Sr2NiV11O22 (Pm) was studied in r2SCAN+U, where its hull distance equals 29 meV/atom and its ρ equals 4.99 g/cc.
Sc2MgCBi (P4/mmm) was studied in DFT-r2SCAN, where its electron occupation of the 6p subshell per bismuth atom equals 4.2 and its occupied Bi 6p band center relative to the Fermi level equals -3.84 eV.
NiB32As32 (P-43m, #215) was studied in r2SCANh, where its calculated energy gap including spin-orbit interaction equals 1.68 eV, its ρ equals 5.30 g/cc and its ΔE vs. competing phases equals 61 meV/atom.
Within r2SCAN+rVV10, C8H16CuN8Pt (P-1, #2) is found to have a band gap pressure coefficient of -18.9 meV/GPa, a calculated bandgap volume deformation potential αV of 0.25 eV, a calculated logarithmic volume derivative of the minimum direct bandgap of 0.68 eV and a bulk modulus B of 13.3 GPa.
Within DFT-r2SCAN, Ca4SnS5 (I4, #79) is found to have a cv at 298 K of 0.530 kJ/(kg K).
Within DFT-HSE06, LiSm2FeO6 (R-3, #148) (remark: 4f levels left out) is found to have a calculated energy gap of 2.65 eV.
LiNb3Rh4Bi4 (I-42m, #121) was studied in DFT-r2SCAN, where its valence-band hole effective mass within the ab plane equals 0.55 m_e and its hole effective mass along the c axis equals 8.5 m_e.
PtSbTe (Pmn21) was studied in r2SCAN+rVV10, where its electron occupation of the 5d subshell per platinum atom equals 8.9, its occupied Pt 5d band center relative to the Fermi level equals -4.27 eV, its electron occupation of the 5s subshell per antimony atom equals 1.8, its occupied Sb 5s band center relative to the Fermi level equals -9.86 eV, its electron occupation of the 5p subshell per antimony atom equals 3.1 and its occupied Sb 5p band center relative to the Fermi level equals -4.21 eV.
The Te vacancy in Hg2Cd2ZnTe5 (I-4m2, #119) (Wyckoff position 2c at (0, 0.5, 0.25), growth conditions giving the defect its lowest formation energy) was studied in r2SCAN+rVV10 with HSE06 band edges (remark: further charges may be stable), where its ΔHf (EF = E_VBM + Eg/2) equals 1.18 eV.
Sr2Pt4Zn3Si (P-4m2, #115) was studied in DFT-r2SCAN, where its zz component of the Sr electric-field-gradient tensor in its principal axis system equals 0.66 ×10²¹ V/m², its ηQ(Sr) equals 0.66, its Sr quadrupolar coupling constant CQ (absolute value) equals 4.85 MHz, its highest NQR transition frequency for Sr equals 0.779 MHz and its ηQ(Si) equals 0.00.
Eu3Cu2Zn2P4 (P-3m1) was studied in DFT-r2SCAN, where its L* equals 69, its color coordinate a* equals -3, its CIELAB yellow-blue coordinate b* equals -1 and its chroma C* equals 3.
Within DFT-r2SCAN, MgSb2O2(PO4)2 (P1, #1) is found to have a zz component of the Mg electric-field-gradient tensor in its principal axis system of 2.87 ×10²¹ V/m², a ηQ(Mg) of 0.96, a Mg quadrupolar coupling constant CQ (absolute value) of 13.8 MHz and a highest NQR transition frequency for Mg of 3.68 MHz.
Ag6TeO6 (R-3, #148) was studied in DFT-r2SCAN, where its average Ag vibrational frequency ωav equals 97 cm-1, its average Te vibrational frequency ωav equals 232 cm-1 and its average O vibrational frequency ωav equals 408 cm-1.
NaCu3F7 (C2/c, #15) was studied in DFT-r2SCAN, where its hull distance equals 1 meV/atom, its E_coh per atom equals 3.77 eV per atom and its ρ equals 4.41 g/cc.
Within r2SCAN+rVV10 with HSE06 band edges, C2/c Y2GeO5(20-1) on R-3m RbErO2(0001) (remark: 4f levels left out) is found to have a valence-band edge of Y2GeO5 above that of RbErO2 of -4.48 eV and a conduction-band edge of Y2GeO5 above that of RbErO2 of -3.71 eV.
Within r2SCAN shifted to the HSE06 gap, BaCuInF7 (C2/c, #15) is found to have an absorption threshold for vertical transitions at α = 1 μm⁻¹ of 5.81 eV, a calculated onset–gap separation (E_onset − E_gap) of 0.39 eV, an absorption threshold for vertical transitions at α = 10 μm⁻¹ of 7.63 eV, an absorption coefficient at 589 nm from direct transitions of 0.00 per μm and an ideal solar cell efficiency for a 0.5 μm thick absorber with direct absorption only of 0.0 %.
Within PET-MAD-S 1.6 (machine-learned potential), the (0001) surface of Ca3Sn (P63/mmc) (8.3 Å film) is found to have a surface energy of 0.71 J/m2.
C in an interstitial position in CaPd7 (P63/mmc, #194) was studied in DFT-r2SCAN, where its Eb of one added C atom equals -0.07 eV and its relaxation volume of one C interstitial equals 8.2 Å³.
NbC(110) with an Al(111) overlayer was studied in r2SCAN+rVV10 (remark: this method failed its lab check), where its ideal work of separation (W_sep) equals 3.49 J/m2, its work of adhesion (capped at twice the metal surface energy) equals 2.06 J/m2 and its contact angle equals 0 deg.
Within DD-RSH-CAM, C4H12Br6O4Ta2 (P-1, #2) (-1.5% (001) biaxial strain) is found to have a calculated minimum direct energy gap of 5.072 eV.
Neutral N in an interstitial position in Sc2Ti2Sn2O (I4/mmm, #139) (35-atom supercell) was studied in DFT (LDA), where its average DOS within approximately ±0.4 eV of the Fermi level equals 0.776 states/eV per atom.
Within DFT-r2SCAN, KInGe (P4/nmm, #129) is found to have a heat of formation of -0.24 eV per atom.
Within DFT (LDA), NbPtS2Se2 (Pm) is found to have an average DOS within approximately ±0.2 eV of the Fermi level of 0.523 states/eV per atom.
Within r2SCAN+rVV10, I-42d AgAlS2(101) on Fm-3m PbSe(110) is found to have a separation work of 0.775 J/m2, a shortest nearest-neighbour distance across the interface of 2.41 Å and an interface dipole of 1.41 eV.
Within DFT-r2SCAN, Na4Ga3Si3O12Cl sodalite (600 K) is found to have an ω at 50% κph accumulation of 39 cm-1 and an ω at 90% κph accumulation of 77 cm-1.
Sr3In2Ge (Cmcm) was studied in DFT-r2SCAN, where its interband ε2 at 0.5 eV equals 12, its interband ε2 at 0.75 eV equals 10, its interband ε2 at 1 eV equals 14, its interband ε2 at 1.25 eV equals 12, its interband ε2 at 1.5 eV equals 15 and its interband ε2 at 2 eV equals 18.
Within DFT-HSE06, the (001) surface of In2GaAs3 (I-4m2) (ending in half a plane of Ga over As, from the bulk band edges) is found to have a surface ionization potential (IP) of 5.06 eV.
Within PET-OMat-S (machine-learned potential), In3AlBi4 (P-4m2, #115) is found to have a volume per atom of 38.6 A^3/atom.
CaFeIn4 (Pmma) was studied in DFT-r2SCAN, where its heat of formation equals -0.18 eV per atom.
Within DFT-r2SCAN, ThMn2Ge2 (I4/mmm) is found to have a maximum local magnetic moment of 3.60 Bohr magnetons, a magnetization of 0.00 T, a Fermi-level spin polarization magnitude of 0.00 % and a min(E_non-FM) − EFM of -135 meV per magnetic atom. Experiment gives ThMn2Ge2 (phase not stated) an ordered moment of 1.8 μB (for Mn, 80 K, approximate, common to the compound series, neutron diffraction).
Within DFT-r2SCAN, CuGeF6 (P21/c, #14) is found to have a nearest-neighbour Ge–F distance of 1.76 Å and a nearest-neighbour Cu–F distance of 1.92 Å.
Within r2SCAN + SOC, holes in V2MoO8 (Cmm2) (remark: The undoped crystal's own electrons and holes change the coefficient by 10 μV/K or more up to 10¹⁸ per cm³ at 900 K, and the second set's often at heavier doping and lower temperature too. Those values hang on the gap, and on giving electrons and holes the same relaxation time. r2SCAN usually makes a gap too narrow. HSE06 gives these bands a gap of 2.12 eV) is found to have a thermopower S with 1e+18 carriers/cm³ at 300 K of 673 uV/K, a thermopower S with 1e+19 carriers/cm³ at 300 K of 475 uV/K, a thermopower S with 1e+20 carriers/cm³ at 300 K of 277 uV/K and a thermopower S with 1e+21 carriers/cm³ at 300 K of 88 uV/K.